[r2SCAN+rVV10] AgTaCl6 (R-3): field gradient Vzz (Cl) = 9.60 ×10²¹ V/m², field gradient's asymmetry (Cl) = 0.33, quadrupole coupling size (Cl) = 19.0 MHz, highest NQR line (Cl) = 9.65 MHz
[HSE06] Ac2K2O10Ti3 (I4/mmm): theoretical least direct gap = 3.59 eV, theoretical band gap with spin-orbit coupling = 3.47 eV, theoretical least direct gap with spin-orbit coupling = 3.47 eV